Simulation summary

La₂AgIn₃ (P3m1)
functional: r²SCAN
field gradient Vzz (Ag): 6.99 ×10²¹ V/m²
field gradient's asymmetry (Ag): 0.00

Hf2MoIn (P4/mmm)
functional: HSE
formation energy: -0.27 eV per atom

AuTaO4 (C2/c)
functional: r²SCAN+rVV10
density: 9.50 g/cm³
energy above competing phases: 65 meV/atom
cohesive energy: 5.76 eV/atom

TlTmSe₂ (R3̄m), free holes
functional: HSE
highest power factor over relaxation time (300 K): 2.5 ×10¹⁰ W/(m K² s)
highest power factor over relaxation time (600 K): 6.9 ×10¹⁰ W/(m K² s)
highest power factor over relaxation time (900 K): 12 ×10¹⁰ W/(m K² s)

LaNpO₂S (P3m1)
functional: r²SCAN
magnetisation: 0.49 T

Ta₅O₇ (P4/mmm)
functional: r²SCAN+rVV10
net magnetic moment: 0.00 μB per atom

Zn4SSe2Te (P4/mmm)
functional: GGA-PBEsol
remark: without LO-TO splitting
highest zone-center phonon frequency: 271 cm⁻¹

crystalline AuNb on amorphous Al2O3 with 2 O/nm² between them
functional: r²SCAN
remark: a learned potential made the glass
work function of the parted electrode: 4.752 eV
unrelaxed work of separation: 2.624 J/m²